r²SCAN predicts that monoclinic TaRhPt3 in C2/c has a formation energy relative to the convex hull of 57 meV/atom, an atomisation energy per atom of 6.67 eV/atom, a density of states at the Fermi level of 0.98 per eV per atom, a γ_bare of 11.60 mJ/(mol K²), a ρ of 18.93 g/cc and a SOC-corrected formation energy of -0.576 eV/atom.
PBEsol+DMFT gives orthorhombic PdPtTe2 in Pmmm an electronic heat capacity coefficient of 1.564 mJ/(mol K²).
r²SCAN predicts that tetragonal Sr2HfO4 in P42/ncm has a molar heat capacity at constant volume at 50 K of 33.6 J/(mol K), a molar heat capacity at constant volume at 100 K of 79.1 J/(mol K), a molar heat capacity at constant volume at 200 K of 126.0 J/(mol K), a molar heat capacity at constant volume at 298 K of 146.3 J/(mol K), a molar heat capacity at constant volume at 600 K of 165.9 J/(mol K) and a molar heat capacity at constant volume at 1000 K of 171.5 J/(mol K).
PBEsol+DMFT predicts that rhombohedral LaLuRu2O6 in R3 has an electronic heat capacity coefficient of 101.2 mJ/(mol K²).